Crystal	Symmetry	Theory	Result
tetragonal Ru4Rh5	No. 139	r2SCAN	volume of the conventional unit cell (18 atoms) 245.3 Å³
SrCu2SiS4	I-42m	r2SCAN	volume of the conventional unit cell 315.8 Å³; number of atoms in the cell 16
orthorhombic MgNi2O4	No. 63	PBEsol	volume of the conventional unit cell 244.5 Å³; number of atoms in the cell 28; volume per atom 8.732 Å³
CaC2-type YC2	-	LDA	volume of the conventional unit cell (6 atoms) 78.21 Å³